First-principles data

According to r2SCAN+rVV10, CsTlBr4 (P2_12_12_1) has an elastic constant (C11) of 17.5 GPa, an elastic constant (C12) of 9.9 GPa, an elastic constant (C13) of 6.9 GPa, an elastic constant (C22) of 20.1 GPa, an elastic constant (C23) of 6.1 GPa and an elastic constant (C33) of 22.5 GPa.